First-principles data

r2SCAN+rVV10 predicts that Cs$_2$PdBrCl$_3$ (space group No. 38) has a quadrupole coupling size (Br) of 294 MHz and a highest NQR line (Br) of 148 MHz. r2SCAN predicts that Ni3Ag6In2 (space group C2/m) has a bulk modulus of 121 GPa.